Calculated properties

As$_{6}$S$_{4}$ (No. 115) by HSE06+D3 -> conventional cell volume (10 atoms) 296.6 Å³, volume per atom 29.66 Å³
Al$_{2}$IBr (No. 12) by rVV10 -> unit cell volume 573.5 Å³, number of formula units Z 4
NiTi$_{3}$Si$_{4}$ (No. 6) by GGA-PBEsol -> cell volume V 110.0 Å³, number of formula units Z 1, volume per atom 13.75 Å³
Nb$_{3}$Mo$_{2}$TiC$_{3}$ (No. 146) by MACE-MPA-0 (machine-learned potential) -> volume of the conventional unit cell (hexagonal axes, Z = 3) 357.5 Å³